Computed values

1. CrMn₂Ni (Fm3̄m), +1.2% biaxial strain in the (001) plane: PBEsol (remark: doubtful) lowest zone-center optical phonon frequency (negative if imaginary) 220.5 cm^-1
2. C₁₄H₁₂MnN₂O₄S (P1̄): r²SCAN+rVV10 magnetization M 0.00 μB per atom
3. La3CuGeS7 (P63): r²SCAN ab-plane effective electron mass 1.3 mₑ, electron effective mass along c 0.74 mₑ
4. Cu₂B₂SeS₃ (C2): r²SCAN (remark: signs depend on the cell's orientation) piezo constant e34 0.09 C/m2, piezo constant e36 0.01 C/m2
5. layered hexagonal MgMoN₂: r²SCAN+D3(BJ) lowest zone-center optical phonon frequency (negative if imaginary) 126.6 cm^-1, average ε_∞ 11.09, long-wavelength refractive index n_∞ averaged over polarisation directions 3.330
6. Sr₂ZnBiP (P2₁/m), Va_Sr defect, site 2e at 0.19 0.25 0.39: r²SCAN+rVV10 with HSE06 band edges (0/1-) thermodynamic transition level above the valence band edge 0.01 eV, (0/1-) thermodynamic transition level below the conduction band edge 0.83 eV, (1-/2-) thermodynamic transition level above the valence band edge 0.03 eV, (1-/2-) thermodynamic transition level below the conduction band edge 0.81 eV
7. Pt₅In (Cmmm): r²SCAN Drude plasma energy ħΩ_p 4.53 eV, r.m.s. Fermi speed 3.51 ×10⁵ m/s, product of resistivity and mean free path 10.2 ×10⁻¹⁶ Ω m², minimum plasma frequency 4.02 eV, maximum Drude plasma frequency 5.00 eV, resistivity scaling figure of merit ρλ for the best axis 8.44 ×10⁻¹⁶ Ω m²
8. Ti2Au8Al (Immm): r²SCAN Bader partial charge averaged over Ti sites 1.61 e, Bader partial charge averaged over Au sites -0.65 e, Bader partial charge averaged over Al sites 1.99 e
9. Mn3Ga4 (C2/m): PBEsol+DMFT at 600 K with a fixed double counting smaller of the magnetic-ion shares of the valence and conduction band edge states in DMFT, taken as 0 when no gap exists or a wide band sets it 0.00 %, DMFT average long-lived local moment per Mn atom 2.89 μB
10. Ba₄CePu₃O₁₂ (Cm): r²SCAN+U Bader partial charge averaged over Ba sites 1.58 e, Bader partial charge averaged over Ce sites 2.34 e, Bader partial charge averaged over Pu sites 2.40 e, Bader partial charge averaged over O sites -1.32 e
11. 1T-platinum disulphide: rev-vdW-DF2 computed largest gap near E_F 0.380 eV, computed ε(lowest unoccupied) − ε(highest occupied) 0.380 eV; vs lab value: band gap 0.95 eV
12. YRhOsS₅ (Pca2₁): r²SCAN+rVV10 formation energy -0.98 eV per atom
13. Y₃RhIr₂Zn₂Sn (Amm2): r²SCAN Rh-site V_zz 3.78 ×10²¹ V/m², Zn-site V_zz -1.66 ×10²¹ V/m², asymmetry parameter η of the Zn EFG tensor 0.63, Zn quadrupolar coupling constant C_Q (absolute value) 4.89 MHz, position of the highest-frequency peak in the zinc NQR spectrum 1.38 MHz
14. Cs₂MgZn₂Se₄ (C2/m): r²SCAN+rVV10 formation energy -1.22 eV per atom
15. MoRuNiAl (F4̄3m): WC computed band gap 0.00 eV
16. RbMg₄Sb₃ (P4/mmm), +0.5% uniaxial strain along [001]: PBEsol mean atomic volume 30.5 A^3/atom
17. Zr₂GaN (R3m): AM05 DOS near E_F (about ±0.4 eV) 0.388 states/eV per atom
18. strontium cobalt tungstate (Sr₂CoWO₆) (P1̄): r²SCAN+U elastic stiffness constant C24 -17.4 GPa, elastic stiffness constant C25 -9.3 GPa, elastic stiffness constant C26 12.2 GPa, elastic stiffness constant C34 11.0 GPa, elastic stiffness constant C35 2.0 GPa, elastic stiffness constant C36 -2.4 GPa
19. TiNi₂Au (Pmmn): r²SCAN electron occupation of the 3d subshell per titanium atom 2.9, centre of gravity of the occupied Ti 3d states with respect to the Fermi energy -2.39 eV, electron occupation of the 3d subshell per nickel atom 8.9, centre of gravity of the occupied Ni 3d states with respect to the Fermi energy -1.84 eV, electron occupation of the 5d subshell per gold atom 9.5, centre of gravity of the occupied Au 5d states with respect to the Fermi energy -5.70 eV
20. RbNa(N3)2 (Pnma): r²SCAN+rVV10 mean atomic volume 19.0 A^3/atom
21. trisodium arsenide (Na₃As) (Pm3̄m): HSE06 computed lowest direct band-gap energy E_dir 1.035 eV, directionally averaged hole effective mass (harmonic mean) 1.197 mₑ
22. CuBr(110) with a CdSnP₂(110) overlayer: r²SCAN+rVV10 with dielectric-dependent hybrid r²SCAN band edges (remark: not checked against measurements) VBO (CdSnP₂ − CuBr) 0.44 eV, CBO (CdSnP₂ − CuBr) -0.94 eV
23. Ba₃GaBi₃ (Cmce): r²SCAN+rVV10 formation energy -0.99 eV per atom
24. Mn₂RhSe₄ (Cm): r²SCAN compression modulus 59 GPa